Simulation summary

crystal & symmetry & functional & result \\
\hline
K2AgRhH6 & P-3m1 & HISS & cell volume V 153.6 Å³; number of formula units Z 1 \\
alpha-molybdenum(VI) oxide & Pnma, orthorhombic & rVV10 & volume of the unit cell (Z = 4) 206.7 Å³ \\
cubic double perovskite barium zinc tungstate & - & r2SCAN meta-GGA & volume of the unit cell 536.8 Å³; number of formula units Z 4; volume per atom 13.42 Å³ \\
Hf3ZrN2Te2 & P3m1, trigonal & MACE-MPA-0 (machine-learned potential) & cell volume 139.2 Å³; number of formula units Z 1 \\